First-principles data

type-IV clathrate Si (space group P6/mmm) by r2SCAN meta-GGA -> electron DOS mass m_de 0.51 mₑ, 300 K effective density of conduction-band states N_C 9.1e+18 cm⁻³, ΔE to next CB 0.28 eV, effective mass (holes) 0.44 mₑ, DOS effective mass m*_DOS (holes) 0.70 mₑ, N_V (300 K) 1.5e+19 cm⁻³ [experimental value: Si (Fd-3m): hole mass = 0.55 m_e (density-of-states)]
titanium bismuth nitride Ti2BiN (space group P63/mmc) by r2SCAN meta-GGA -> average QTAIM charge of Ti 1.39 e, average QTAIM charge of Bi -0.83 e, average QTAIM charge of N -1.95 e
hexagonal MoTe2(0001)/cubic AlSb(110) junction by r2SCAN+rVV10 -> separation work 0.23 J m⁻², closest atomic contact across the interface 3.78 Å, interface dipole Δ 0.02 eV
ruthenium aluminum silicide Ru6AlSi5 (space group Immm), (011)-oriented surface, outermost layer a half-occupied layer of Al, subsurface Ru by r2SCAN meta-GGA -> vacuum work function 4.31 eV
Ni2GeF8 (space group C2/m) by r2SCAN+U shifted to the HSE06 gap -> E_onset (direct absorption, α = 1/μm) 6.27 eV, calculated offset of the absorption onset above the band gap 0.23 eV, E_onset (direct absorption, α = 10/μm) 6.57 eV, direct absorption coefficient at 589 nm 0.00 per μm, ideal PCE at 0.5 μm absorber thickness (direct transitions only) 0.0 %
barium manganese telluride Ba2MnTe3 (space group Pnma), neutral Mn vacancy (VMn), Mn-rich by r2SCAN+rVV10 -> defect formation enthalpy ΔH_f 2.51 eV
Ag2MgF8 (space group P21/c) by r2SCAN meta-GGA -> electron DOS mass m_de 5.5 mₑ, 300 K effective density of conduction-band states N_C 3.2e+20 cm⁻³, ΔE to next CB 0.00 eV, effective mass (holes) 3.7 mₑ, DOS effective mass m*_DOS (holes) 14 mₑ, N_V (300 K) 1.3e+21 cm⁻³
Al4CO4 (space group Cmc21), +0.75% uniaxial strain along [001] by HSE06+BSE -> BSE refractive index at 589 nm 1.908 [experimental value: unstrained Al4CO4 (orthorhombic): refractive index = 1.985 (at 589 nm, least principal value)]
Y5Pd2In4 (space group Pbam), dilute Al solute by r2SCAN meta-GGA (remark: it replaces In) -> dissolution enthalpy under solute-saturated conditions 0.29 eV, volume change ΔV -4.7 Å³ per solute atom
intermetallic Y3Pd2In3 (space group P-62m), -0.8% biaxial strain in the (0001) plane by HSE06 hybrid DFT -> cell volume per atom 23.3 Å³ per atom
lithium barium aluminum silicide LiBa2AlSi2 (space group Ibam) by r2SCAN meta-GGA -> calculated band-gap energy 0.00 eV
intermetallic Th2Cu2Tl (111) (space group Cmmm) by r2SCAN meta-GGA -> vacuum work function 3.37 eV
CaCo2PtSi2 (space group Imma) by r2SCAN meta-GGA -> calculated band-gap energy 0.00 eV
calcium magnesium sulfide Ca4MgS5 (space group Immm), hole transport by HSE06 + SOC -> thermopower at 600 K for a doping level of 1e+18 cm⁻³ 634 μV K⁻¹, thermopower at 600 K for a doping level of 1e+19 cm⁻³ 436 μV K⁻¹, thermopower at 600 K for a doping level of 1e+20 cm⁻³ 248 μV K⁻¹, thermopower at 600 K for a doping level of 1e+21 cm⁻³ 97 μV K⁻¹
cooperite (PtS), substitutional Cl impurity at the S site (ClS) by r2SCAN with HSE06 band edges (remark: further charges may be stable) -> (+/0) thermodynamic transition level above the valence band edge 1.63 eV, (+/0) thermodynamic transition level below the conduction band edge 0.02 eV
LaTiO2N (space group I212121), conduction-band electrons by HSE06 + SOC -> thermopower at 600 K for a doping level of 1e+18 cm⁻³ -633 μV K⁻¹, thermopower at 600 K for a doping level of 1e+19 cm⁻³ -436 μV K⁻¹, thermopower at 600 K for a doping level of 1e+20 cm⁻³ -250 μV K⁻¹, thermopower at 600 K for a doping level of 1e+21 cm⁻³ -117 μV K⁻¹
sodium copper chloride Na6CuCl8 (space group I4/mmm) by r2SCAN shifted to the HSE06 gap -> calculated offset of the absorption onset above the band gap 0.55 eV, E_onset (direct absorption, α = 10/μm) 3.82 eV, direct absorption coefficient at 589 nm 0.00 per μm, ideal PCE at 0.5 μm absorber thickness (direct transitions only) 2.4 %
Ru3Ni3Ge2Si2 (space group Cm), +1% biaxial strain in the (010) plane, other dimensions held by DFT (PBEsol) -> N(E) within ~0.2 eV of E_F 0.711 states/eV per atom, E_strain 3.191 meV atom⁻¹, average in-plane stress (tensile positive) 3.641 GPa
ordered Ge0.5Si0.5 (space group P21) by r2SCAN meta-GGA -> second-order elastic constant C44 75.8 GPa, second-order elastic constant C55 75.8 GPa, second-order elastic constant C66 75.8 GPa, second-order elastic constant C15 -0.2 GPa, second-order elastic constant C25 -0.1 GPa, second-order elastic constant C35 -0.2 GPa
potassium aluminum fluoride KAlF4 (space group P4/mmm) by r2SCAN meta-GGA -> second-order elastic constant C11 186 GPa, second-order elastic constant C12 22.0 GPa, second-order elastic constant C13 24.1 GPa, second-order elastic constant C33 108 GPa, second-order elastic constant C44 3.5 GPa, second-order elastic constant C66 35.5 GPa
CdSnAsSb (space group R3m), on the lattice of ZnSnAsSb by DFT-LDA -> N(E) within ~0.2 eV of E_F 0.066 states/eV per atom
K2BaTa2O7 (space group I4/mmm) by DFT (PBEsol) -> ε(0) 40.1
barium scandium oxide Ba3Sc2O6 (space group I4/mmm) by r2SCAN meta-GGA -> peak center of the strongest Raman line 636 1/cm, area fraction of the most intense Raman line in per cent 24, Raman efficiency of the strongest peak 95 ×10⁻⁹ per cm per sr, Raman efficiency (total) 390 ×10⁻⁹ per cm per sr, average high-frequency dielectric constant ε_∞ 3.99
half-Heusler ScPtSb by DFT (PBEsol) -> modulus of rigidity (G) 59 GPa, Young's modulus 153 GPa
V2O3F (space group Cmcm) by Boltzmann equation in the hybrid HSE06 (remark: without scattering by spins) -> max/min LTC anisotropy at room temperature (DFT-HSE06 + BTE) 1.99, lattice thermal conductivity along the least conductive direction at room temperature (BTE, HSE06) 12.31 W/(m K), HSE06 lattice thermal conductivity κ_lat at room temperature, averaged over x, y and z 19.5 W/(m K)
rubidium iron selenide RbFeSe2 (space group C2/c) by r2SCAN+rVV10 -> per-axis rms displacement of Rb atoms from equilibrium at 0 K 0.056 Å, per-axis rms displacement of Fe atoms from equilibrium at 0 K 0.047 Å, per-axis rms displacement of Se atoms from equilibrium at 0 K 0.050 Å
thorium zirconium fluoride ThZr2F12 (space group C2/m), hole transport by r2SCAN + SOC (remark: The holes are so heavy that they may hop rather than move in bands, which the calculation assumes) -> thermopower at 900 K for a doping level of 1e+18 cm⁻³ 860 μV K⁻¹, thermopower at 900 K for a doping level of 1e+19 cm⁻³ 662 μV K⁻¹, thermopower at 900 K for a doping level of 1e+20 cm⁻³ 463 μV K⁻¹, thermopower at 900 K for a doping level of 1e+21 cm⁻³ 262 μV K⁻¹
magnesium scandium chromium sulfide MgScCrS4 (space group Imma) by r2SCAN meta-GGA -> isochoric specific heat capacity (298 K) 0.618 kJ/(kg K)
scandium cobalt rhodium carbide ScCo2RhC (space group P4/mmm) by r2SCAN meta-GGA -> interband contribution to ε_2 at 3 eV 16, interband contribution to ε_2 at 5 eV 8.3
strontium bismuth oxide SrBi2O6 (space group P63/mcm), neutral Li interstitial (Li_i), 36-atom cell by r2SCAN meta-GGA -> displacement d_max of the most displaced host atom 0.242 Å
GeSb4STe6 (space group P-3m1) by vdW-DF3-opt1 -> heat of formation -0.16 eV atom⁻¹
yttrium niobium oxide YNbO4 (space group C2/m), O vacancy (VO), site 4i at 0.13 0 0.97 by r2SCAN with HSE06 band edges (remark: further charges may be stable; By its imaginary polar vibration the perfect crystal would distort at 0 K, and these numbers are for the undistorted form) -> spectral width of the emission at room temperature (h⁺ capture, initial q = +1) 0.77 eV